DFT results

SrCu2Zn (R-3m) was studied in DFT (r2SCAN), where its elastic stiffness constant C11 equals 126 GPa, its elastic stiffness constant C12 equals 56.5 GPa, its elastic stiffness constant C13 equals 20.7 GPa, its elastic stiffness constant C33 equals 85.4 GPa, its elastic stiffness constant C44 equals 12.2 GPa and its elastic stiffness constant C14 equals 2.1 GPa.

Cu2 F6 Fe1 (P2_1/c) was studied in r²SCAN+U, where its formation energy per atom equals -2.08 eV/atom.